Simulation summary

compound, symmetry, theory, result
Ag8Al7BO16, P1, r2SCANh, volume of the conventional unit cell 390.4 Å³; number of atoms in the cell 32
WAs, Pnma, PBEsol, volume of the conventional unit cell 128.0 Å³; number of atoms in the cell 8
RaCaSeTe, R3m, r2SCAN, "volume of the conventional unit cell (hexagonal axes, 12 atoms) 433.0 Å³"
klockmannite copper(II) selenide, P63/mmc, PBEsol, volume of the conventional unit cell 233.4 Å³; number of formula units Z 6
LaRh2B2C, I4/mmm, r2SCAN, volume of the conventional unit cell 155.6 Å³; number of atoms in the cell 12
ScYO3, R3c, MACE-MPA-0+D3(BJ) (machine-learned potential), "volume of the conventional unit cell (hexagonal axes, Z = 6) 388.0 Å³; volume per atom 12.93 Å³"
MgV2Ga4, I4/mmm, r2SCAN, volume of the conventional unit cell (Z = 2) 222.0 Å³; volume per atom 15.86 Å³
KCdGeAs2, P-1, r2SCAN+rVV10, volume of the conventional unit cell (Z = 4) 518.6 Å³; volume per atom 25.93 Å³